With GGA-PBEsol, we obtain for cubic Cr₃Ni in Pm3̄n (+0.5% isotropic strain within the (001) plane) an optical reflectivity at a wavelength of 589 nm of 71.27 %, a RI at 589 nm of 3.355, an imaginary part of the refractive index at 589 nm of 5.268, a RI at 193 nm of 0.926 and an imaginary part of the refractive index at 193 nm of 2.293. With GGA-PBEsol, we obtain for PrMo2Si2C in P4/mmm (-2.25% biaxial strain in the (001) plane) an optical reflectivity at a wavelength of 589 nm of 50.27 %, a RI at 589 nm of 3.238, an imaginary part of the refractive index at 589 nm of 2.843, a RI at 193 nm of 1.873 and an imaginary part of the refractive index at 193 nm of 2.527. Calculations on orthorhombic BeHg₃SeTe₃ in Amm2 with GGA-PBEsol yield an optical reflectivity at a wavelength of 589 nm of 37.65 %, a RI at 589 nm of 3.422, an imaginary part of the refractive index at 589 nm of 1.549, a RI at 193 nm of 1.470 and an imaginary part of the refractive index at 193 nm of 2.174. With GGA-PBEsol, we obtain for trigonal MgPd₃Cu₂ in P3̄m1 (+4.5% isotropic strain within the (101̄0) plane) an optical reflectivity at a wavelength of 589 nm of 59.19 %, a RI at 589 nm of 2.343, an imaginary part of the refractive index at 589 nm of 3.434 and an imaginary part of the refractive index at 193 nm of 1.372. With rev-vdW-DF2, we obtain for Zr2HfS2Se4 in P3m1 (-1.5% biaxial strain in the (0001) plane) an optical reflectivity at a wavelength of 589 nm of 46.19 %, a RI at 589 nm of 3.040, an imaginary part of the refractive index at 589 nm of 2.505, a RI at 193 nm of 1.664 and an imaginary part of the refractive index at 193 nm of 1.858. Calculations on tetragonal Ta₄FeP in P4/mcc (+2.4% isotropic strain within the (001) plane) with SOGGA yield an optical reflectivity at a wavelength of 589 nm of 57.50 %, a RI at 589 nm of 4.542, a RI at 193 nm of 1.789 and an imaginary part of the refractive index at 193 nm of 2.696. With GGA-PBEsol, we obtain for tetragonal CaMn₂As₂ in P4/nmm (remark: not the ground state) an optical reflectivity at a wavelength of 589 nm of 40.23 %, a RI at 589 nm of 1.810, a RI at 193 nm of 1.898 and an imaginary part of the refractive index at 193 nm of 2.374. Calculations on cubic Sr₂FeZnO₆ in Fm3̄m (at 9 GPa) with GGA-PBEsol yield an optical reflectivity at a wavelength of 589 nm of 36.52 %, a RI at 589 nm of 3.195, an imaginary part of the refractive index at 589 nm of 1.592, a RI at 193 nm of 1.576 and an imaginary part of the refractive index at 193 nm of 0.266. With r²SCAN, we obtain for tetragonal WMn₂Ge in P4/mmm (+0.75% isotropic strain within the (001) plane) an optical reflectivity at a wavelength of 589 nm of 63.29 %, a RI at 589 nm of 4.723, an imaginary part of the refractive index at 589 nm of 4.325, a RI at 193 nm of 1.600 and an imaginary part of the refractive index at 193 nm of 2.968. Calculations on hexagonal SrAuAs in P6₃/mmc with mBJ yield an optical reflectivity at a wavelength of 589 nm of 39.39 %, a RI at 589 nm of 4.172, an imaginary part of the refractive index at 589 nm of 0.887, a RI at 193 nm of 1.577 and an imaginary part of the refractive index at 193 nm of 1.547. Calculations on WAlCu in I4mm with r²SCAN yield an optical reflectivity at a wavelength of 589 nm of 51.08 %, an imaginary part of the refractive index at 589 nm of 2.797 and a RI at 193 nm of 1.556.